- RhBiSb (P21/c): r2SCAN EFG tensor eigenvalue Vzz for Sb -21.4 ×10²¹ V/m², quadrupole asymmetry parameter for antimony 0.36, Sb quadrupolar coupling magnitude 281 MHz, maximum antimony nuclear quadrupole resonance (NQR) frequency 82.3 MHz
- Cs2CePd3S6 (cesium cerium palladium sulfide) (Fmmm): r2SCAN+rVV10 EFG tensor eigenvalue Vzz for Ce -6.59 ×10²¹ V/m², quadrupole asymmetry parameter for cerium 0.15
- intermetallic CaNiCuGa2 (I-4m2): r2SCAN EFG tensor eigenvalue Vzz for Ga 3.58 ×10²¹ V/m², quadrupole asymmetry parameter for gallium 0.67, Ga quadrupolar coupling magnitude 14.8 MHz, maximum gallium nuclear quadrupole resonance (NQR) frequency 7.94 MHz
- BaSrOSe (Pca21): r2SCAN+rVV10 EFG tensor eigenvalue Vzz for Ba -9.74 ×10²¹ V/m², quadrupole asymmetry parameter for barium 0.51, Ba quadrupolar coupling magnitude 55.6 MHz, maximum barium nuclear quadrupole resonance (NQR) frequency 29.0 MHz, EFG tensor eigenvalue Vzz for Sr 10.3 ×10²¹ V/m², quadrupole asymmetry parameter for strontium 0.12
- Sc2Ti2Sn2N (scandium titanium tin nitride) (I4/mmm): r2SCAN EFG tensor eigenvalue Vzz for Sc -2.69 ×10²¹ V/m², quadrupole asymmetry parameter for scandium 0.07, Sc quadrupolar coupling magnitude 14.3 MHz, maximum scandium nuclear quadrupole resonance (NQR) frequency 3.06 MHz, EFG tensor eigenvalue Vzz for Ti -7.61 ×10²¹ V/m², quadrupole asymmetry parameter for titanium 0.14
- AgInO6Se2 (Pnma): r2SCAN EFG tensor eigenvalue Vzz for Ag 3.13 ×10²¹ V/m², quadrupole asymmetry parameter for silver 0.32, EFG tensor eigenvalue Vzz for In -3.09 ×10²¹ V/m², quadrupole asymmetry parameter for indium 0.38, In quadrupolar coupling magnitude 57.7 MHz, maximum indium nuclear quadrupole resonance (NQR) frequency 9.51 MHz
- TaMoS4 (tantalum molybdenum sulfide) (Pm): r2SCAN+rVV10 EFG tensor eigenvalue Vzz for Ta -17.0 ×10²¹ V/m², quadrupole asymmetry parameter for tantalum 0.00, Ta quadrupolar coupling magnitude 1304 MHz, maximum tantalum nuclear quadrupole resonance (NQR) frequency 279 MHz, EFG tensor eigenvalue Vzz for Mo -6.54 ×10²¹ V/m², quadrupole asymmetry parameter for molybdenum 0.10
- KInZrBr6 (potassium indium zirconium bromide) (P-31c): r2SCAN+rVV10 EFG tensor eigenvalue Vzz for Br 11.9 ×10²¹ V/m², quadrupole asymmetry parameter for bromine 0.94, Br quadrupolar coupling magnitude 88.8 MHz, maximum bromine nuclear quadrupole resonance (NQR) frequency 50.5 MHz
- AlSbO4 (aluminum antimonate) (I41md): r2SCAN EFG tensor eigenvalue Vzz for Al -0.58 ×10²¹ V/m², quadrupole asymmetry parameter for aluminum 0.58, Al quadrupolar coupling magnitude 2.07 MHz, maximum aluminum nuclear quadrupole resonance (NQR) frequency 0.587 MHz, EFG tensor eigenvalue Vzz for Sb -5.92 ×10²¹ V/m², quadrupole asymmetry parameter for antimony 0.84
- PdPt7Bi2P2 (I4/mmm): r2SCAN EFG tensor eigenvalue Vzz for Bi -15.8 ×10²¹ V/m², quadrupole asymmetry parameter for bismuth 0.00, Bi quadrupolar coupling magnitude 161 MHz, maximum bismuth nuclear quadrupole resonance (NQR) frequency 26.8 MHz, EFG tensor eigenvalue Vzz for P -3.75 ×10²¹ V/m², quadrupole asymmetry parameter for phosphorus 0.00
- AcNiSbH (P3m1): r2SCAN EFG tensor eigenvalue Vzz for Sb -1.41 ×10²¹ V/m², quadrupole asymmetry parameter for antimony 0.00, Sb quadrupolar coupling magnitude 18.6 MHz, maximum antimony nuclear quadrupole resonance (NQR) frequency 5.57 MHz, EFG tensor eigenvalue Vzz for H 0.55 ×10²¹ V/m², quadrupole asymmetry parameter for hydrogen 0.00
- Ta2NbZn (P21/m): r2SCAN EFG tensor eigenvalue Vzz for Nb -4.49 ×10²¹ V/m², quadrupole asymmetry parameter for niobium 0.19, Nb quadrupolar coupling magnitude 34.8 MHz, maximum niobium nuclear quadrupole resonance (NQR) frequency 5.77 MHz, EFG tensor eigenvalue Vzz for Zn -2.40 ×10²¹ V/m², quadrupole asymmetry parameter for zinc 0.94
- MgRu4Si3 (magnesium ruthenium silicide) (P4/mmm): r2SCAN EFG tensor eigenvalue Vzz for Mg -0.21 ×10²¹ V/m², quadrupole asymmetry parameter for magnesium 0.00, Mg quadrupolar coupling magnitude 1.01 MHz, maximum magnesium nuclear quadrupole resonance (NQR) frequency 0.302 MHz, EFG tensor eigenvalue Vzz for Ru -1.43 ×10²¹ V/m², quadrupole asymmetry parameter for ruthenium 0.10
- KInPaCl6 (potassium indium protactinium chloride) (P-31c): r2SCAN+rVV10 EFG tensor eigenvalue Vzz for K 0.85 ×10²¹ V/m², quadrupole asymmetry parameter for potassium 0.00, K quadrupolar coupling magnitude 1.25 MHz, maximum potassium nuclear quadrupole resonance (NQR) frequency 0.623 MHz, EFG tensor eigenvalue Vzz for In 2.06 ×10²¹ V/m², quadrupole asymmetry parameter for indium 0.00
- intermetallic Mg6Pt2Ag (P-3m1): r2SCAN EFG tensor eigenvalue Vzz for Ag 1.34 ×10²¹ V/m², quadrupole asymmetry parameter for silver 0.00
- Br2Cl4Cs2Th (C2/m): r2SCAN+rVV10 EFG tensor eigenvalue Vzz for Cl 2.22 ×10²¹ V/m², quadrupole asymmetry parameter for chlorine 0.65, Cl quadrupolar coupling magnitude 4.39 MHz, maximum chlorine nuclear quadrupole resonance (NQR) frequency 2.35 MHz
- Ba2CuAs2 (barium copper arsenide) (C2/m): r2SCAN+rVV10 EFG tensor eigenvalue Vzz for Cu 8.76 ×10²¹ V/m², quadrupole asymmetry parameter for copper 0.26, Cu quadrupolar coupling magnitude 46.6 MHz, maximum copper nuclear quadrupole resonance (NQR) frequency 23.6 MHz
- Rb2KEuF6 (P21/c): r2SCAN EFG tensor eigenvalue Vzz for Rb -2.82 ×10²¹ V/m², quadrupole asymmetry parameter for rubidium 0.70, Rb quadrupolar coupling magnitude 9.10 MHz, maximum rubidium nuclear quadrupole resonance (NQR) frequency 4.91 MHz, EFG tensor eigenvalue Vzz for K -0.64 ×10²¹ V/m², quadrupole asymmetry parameter for potassium 0.36
- intermetallic ScTi4Co5 (P4/mmm): r2SCAN EFG tensor eigenvalue Vzz for Sc -1.67 ×10²¹ V/m², quadrupole asymmetry parameter for scandium 0.00, Sc quadrupolar coupling magnitude 8.88 MHz, maximum scandium nuclear quadrupole resonance (NQR) frequency 1.90 MHz
- AuGe (Fddd): r2SCAN EFG tensor eigenvalue Vzz for Ge 3.87 ×10²¹ V/m², quadrupole asymmetry parameter for germanium 0.36, Ge quadrupolar coupling magnitude 18.4 MHz, maximum germanium nuclear quadrupole resonance (NQR) frequency 3.03 MHz
- YPt2Cu (P4/mmm): r2SCAN EFG tensor eigenvalue Vzz for Y -4.24 ×10²¹ V/m², quadrupole asymmetry parameter for yttrium 0.00, EFG tensor eigenvalue Vzz for Cu -3.29 ×10²¹ V/m², quadrupole asymmetry parameter for copper 0.00, Cu quadrupolar coupling magnitude 17.5 MHz, maximum copper nuclear quadrupole resonance (NQR) frequency 8.76 MHz
- Al2O7Sb2Tl2 (P-3m1): r2SCAN EFG tensor eigenvalue Vzz for Tl 3.24 ×10²¹ V/m², quadrupole asymmetry parameter for thallium 0.00, EFG tensor eigenvalue Vzz for Al -0.74 ×10²¹ V/m², quadrupole asymmetry parameter for aluminum 0.00, Al quadrupolar coupling magnitude 2.62 MHz, maximum aluminum nuclear quadrupole resonance (NQR) frequency 0.785 MHz
- intermetallic Ti2RuIr (P4/mmm): r2SCAN EFG tensor eigenvalue Vzz for Ti 0.55 ×10²¹ V/m², quadrupole asymmetry parameter for titanium 0.82, Ti quadrupolar coupling magnitude 3.31 MHz, maximum titanium nuclear quadrupole resonance (NQR) frequency 0.658 MHz, EFG tensor eigenvalue Vzz for Ru 2.10 ×10²¹ V/m², quadrupole asymmetry parameter for ruthenium 0.00
- intermetallic TiRu3Al2 (P4/mmm): r2SCAN EFG tensor eigenvalue Vzz for Ti -0.23 ×10²¹ V/m², quadrupole asymmetry parameter for titanium 0.00, Ti quadrupolar coupling magnitude 1.37 MHz, maximum titanium nuclear quadrupole resonance (NQR) frequency 0.293 MHz, EFG tensor eigenvalue Vzz for Al -0.33 ×10²¹ V/m², quadrupole asymmetry parameter for aluminum 0.00
- intermetallic Y2Pt3Al9 (C2/c): r2SCAN EFG tensor eigenvalue Vzz for Y -1.55 ×10²¹ V/m², quadrupole asymmetry parameter for yttrium 0.27
- Cu8S4Te (Cm): r2SCAN EFG tensor eigenvalue Vzz for Te -16.6 ×10²¹ V/m², quadrupole asymmetry parameter for tellurium 0.94
- C2H5N9Te (P21/c): r2SCAN+rVV10 EFG tensor eigenvalue Vzz for Te -73.5 ×10²¹ V/m², quadrupole asymmetry parameter for tellurium 0.16
- Sc2ZrAlO (scandium zirconium aluminum oxide) (P4/mmm): r2SCAN EFG tensor eigenvalue Vzz for O 2.31 ×10²¹ V/m², quadrupole asymmetry parameter for oxygen 0.00, O quadrupolar coupling magnitude 1.43 MHz, maximum oxygen nuclear quadrupole resonance (NQR) frequency 0.429 MHz
- monoclinic cobalt diantimonide: r2SCAN EFG tensor eigenvalue Vzz for Co -2.92 ×10²¹ V/m², quadrupole asymmetry parameter for cobalt 0.81, Co quadrupolar coupling magnitude 29.6 MHz, maximum cobalt nuclear quadrupole resonance (NQR) frequency 5.91 MHz
- intermetallic Y2Mg2Fe (I4/mmm): r2SCAN EFG tensor eigenvalue Vzz for Y 0.56 ×10²¹ V/m², quadrupole asymmetry parameter for yttrium 0.00, EFG tensor eigenvalue Vzz for Mg -0.36 ×10²¹ V/m², quadrupole asymmetry parameter for magnesium 0.00, Mg quadrupolar coupling magnitude 1.75 MHz, maximum magnesium nuclear quadrupole resonance (NQR) frequency 0.524 MHz
- intermetallic BaHfBi2 (R-3m): r2SCAN+rVV10 EFG tensor eigenvalue Vzz for Ba -2.53 ×10²¹ V/m², quadrupole asymmetry parameter for barium 0.00, Ba quadrupolar coupling magnitude 14.4 MHz, maximum barium nuclear quadrupole resonance (NQR) frequency 7.22 MHz, EFG tensor eigenvalue Vzz for Hf -5.05 ×10²¹ V/m², quadrupole asymmetry parameter for hafnium 0.00
- Mg2NCl (magnesium nitride chloride) (R-3m): r2SCAN EFG tensor eigenvalue Vzz for Mg 2.00 ×10²¹ V/m², quadrupole asymmetry parameter for magnesium 0.00, Mg quadrupolar coupling magnitude 9.63 MHz, maximum magnesium nuclear quadrupole resonance (NQR) frequency 2.89 MHz, EFG tensor eigenvalue Vzz for N 0.96 ×10²¹ V/m², quadrupole asymmetry parameter for nitrogen 0.00